Crystal  Symmetry  Case  Functional  Remark  Result
Ba₃TaTi₂O₉ (barium tantalum titanium oxide)  P4/mmm  +2% biaxial strain in the (001) plane  WC  -  mean density of states in a window of roughly ±0.4 eV centred on EF 0.193 states/eV per atom
HfNb₃B₈ (hafnium niobium boride)  P6/mmm  -  GGA-PBE  -  mean density of states in a window of roughly ±0.4 eV centred on EF 0.303 states/eV per atom
cupric oxide  P4₂/mmc  H(O), 1 in 16  GGA-PBEsol  -  mean density of states in a window of roughly ±0.4 eV centred on EF 0.519 states/eV per atom
B2 MgAu  -  -  DFT-LDA  -  mean density of states in a window of roughly ±0.4 eV centred on EF 0.264 states/eV per atom
ordered Hf₀.₅Zr₀.₅Zn  Cmm2  -  GGA-PBE  -  mean density of states in a window of roughly ±0.4 eV centred on EF 0.645 states/eV per atom
ordered ScSe₀.₂₅S₀.₇₅  Pm-3m  -  optB88-vdW  -  mean density of states in a window of roughly ±0.4 eV centred on EF 0.521 states/eV per atom
ordered Hf₀.₅Zr₀.₅N  P4/mmm  -  WC  -  mean density of states in a window of roughly ±0.4 eV centred on EF 0.316 states/eV per atom
Pt₃Ni₅Si₄ (platinum nickel silicide)  P3m1  -  DFT-LDA  -  mean density of states in a window of roughly ±0.4 eV centred on EF 0.419 states/eV per atom
geversite (platinum diantimonide)  -  -  GGA-PBE  -  mean density of states in a window of roughly ±0.4 eV centred on EF 0.207 states/eV per atom
ordered Sn₀.₂₅Si₀.₇₅  Cm  Al(Sn) (site 1 of 3), 16.7% Al  GGA-PBE  -  mean density of states in a window of roughly ±0.4 eV centred on EF 0.130 states/eV per atom
AlB2-type niobium diboride  P6/mmm  -  GGA-PBE  -  mean density of states in a window of roughly ±0.4 eV centred on EF 0.340 states/eV per atom
Zr₃NbC₄ (zirconium niobium carbide)  Pm-3m  -  GGA-PBE  doubtful  mean density of states in a window of roughly ±0.4 eV centred on EF 0.238 states/eV per atom
antimony  P6/mmm  -  revPBE  -  mean density of states in a window of roughly ±0.4 eV centred on EF 0.582 states/eV per atom
intermetallic LiAg  P4/mmm  -  GGA-PBEsol  -  mean density of states in a window of roughly ±0.4 eV centred on EF 0.303 states/eV per atom; isotropically averaged Drude plasma energy 7.658 eV; intraband plasma energy for polarisation parallel to the basal plane 7.674 eV; c-axis Drude plasma frequency 7.626 eV; direction-averaged ρλ 9.457 10⁻¹⁶ Ω m²; in-plane ρλ product 9.406 10⁻¹⁶ Ω m²
TiInN2  P4/nmm  2 + 2 superlattice  GGA-PBE  -  mean density of states in a window of roughly ±0.4 eV centred on EF 0.268 states/eV per atom
TiNbSi₄ (titanium niobium silicide)  Amm2  -  r2SCAN+rVV10  -  mean density of states in a window of roughly ±0.4 eV centred on EF 0.372 states/eV per atom
Zn₂SeO  P-4m2  -  GGA-PBE  doubtful  mean density of states in a window of roughly ±0.4 eV centred on EF 0.036 states/eV per atom
antiperovskite Sc3InC  Pm-3m  -  vdW-DF2  doubtful: the average over energy may be far from the value at the Fermi level itself, and can even change the other way  mean density of states in a window of roughly ±0.4 eV centred on EF 0.356 states/eV per atom
Ti₃Zn₃N (titanium zinc nitride)  Fd-3m  Vac(Ti)⁰, 28-atom cell  AM05  -  mean density of states in a window of roughly ±0.4 eV centred on EF 0.672 states/eV per atom
Nb₂CN  R-3m  -  DFT-LDA  -  mean density of states in a window of roughly ±0.4 eV centred on EF 0.454 states/eV per atom
HfNbGe₄ (hafnium niobium germanide)  F222  -  DFT-LDA  -  mean density of states in a window of roughly ±0.4 eV centred on EF 0.324 states/eV per atom
intermetallic Ti₂TaNbRu₄  P4/mmm  1 + 1 superlattice  GGA-PBE  -  mean density of states in a window of roughly ±0.4 eV centred on EF 0.736 states/eV per atom
B2 SiRu  -  -  GGA-PBEsol  -  mean density of states in a window of roughly ±0.4 eV centred on EF 0.150 states/eV per atom; VRH shear modulus G 119.5 GPa; polycrystalline Young's modulus (Hill) 313.4 GPa; C11 543.5 GPa; C12 144.3 GPa; C44 83.62 GPa
ordered Ba₀.₈₇₅Sr₀.₁₂₅  Fm-3m  -  AM05  -  mean density of states in a window of roughly ±0.4 eV centred on EF 1.279 states/eV per atom; ΔE_mix vs. Fm-3m Sr and Fm-3m Ba 2.336 meV per atom
Ruddlesden–Popper bilayer strontium ruthenate  I4/mmm  +1% uniaxial strain along [100]  GGA-PBE  -  mean density of states in a window of roughly ±0.4 eV centred on EF 0.383 states/eV per atom; degree of spin polarisation around EF -28.70 %; largest local magnetic moment (spin contribution) 1.083 Bohr magnetons; uniaxial stress (+ tensile, − compressive) 2.374 GPa
beta1-Cu₃Al  -  -  GGA-PBE  -  mean density of states in a window of roughly ±0.4 eV centred on EF 0.298 states/eV per atom
ordered Ta₀.₅Nb₀.₅C  R-3m  Vac(Ta)⁰, 28-atom cell  GGA-PBE  -  mean density of states in a window of roughly ±0.4 eV centred on EF 0.288 states/eV per atom
CoRuAl2  P4/mmm  1 + 1 superlattice  GGA-PBE  -  mean density of states in a window of roughly ±0.4 eV centred on EF 0.564 states/eV per atom
W₆ZnSiSe₆  P-6  +1.5% uniaxial strain along [0001]  DFT-LDA  -  mean density of states in a window of roughly ±0.4 eV centred on EF 0.320 states/eV per atom
rutile ruthenium dioxide  -  -  r2SCAN+rVV10  -  mean density of states in a window of roughly ±0.4 eV centred on EF 0.602 states/eV per atom
AgRh3  Pm-3m  -  GGA-PBEsol  doubtful  mean density of states in a window of roughly ±0.4 eV centred on EF 1.594 states/eV per atom
bcc indium  -  -  GGA-PBE  -  mean density of states in a window of roughly ±0.4 eV centred on EF 0.478 states/eV per atom